crystal, space group, case, theory, result
Pb5Si2C, Cmm2, -, MS-B86bl, V/N 27.0 Å³/atom
trigonal Ba₃Sc₂ZrO₉, P3̄m1, "Lu-for-Sc substitution (LuSc), 1 out of 4", PBEsol, DOS near E_F (about ±0.4 eV) 0.831 states/eV per atom
rhombohedral W₅Al₂C₃, R3̄m, -3% (112̄0) biaxial strain, PBEsol, V/N 12.2 Å³/atom
trigonal KScCr₂O₈, P3̄m1, -, r²SCAN, formation energy relative to the convex hull 0.0 meV atom⁻¹; cohesive energy 5.25 eV per atom; ρ 2.71 g/cm^3
cubic Fe₃As, Pm3̄m, -, r²SCAN, rigidity modulus 64.3 GPa; Young's modulus of elasticity 169 GPa; Poisson ratio 0.32; ρ 7.89 g/cm^3; modulus of hydrostatic compression 153 GPa; universal anisotropy factor A_U 0.87
tetragonal ordered Ga₀.₇₅Al₀.₂₅P, I4̄2m, "(001)-oriented surface, terminated by a half-occupied layer of Ga over 2 P, from the bulk band edges", HSE06, conduction band minimum below the vacuum level 3.14 eV
rhombohedral Cd₂In₂O₅, R3m, -, an optimally tuned hybrid with spin-orbit coupling, computed VBM–CBM gap 1.99 eV
orthorhombic Sr₃Sn₂GeF₁₈, Immm, -, SevenNet-0 (machine-learned potential), maximum zone-centre phonon frequency ω_max of the modelled cell 614.0 cm^-1; formation energy referenced to the Fm3̄m phases of SrSnF₆ and SrGeF₆ 2.327 meV atom⁻¹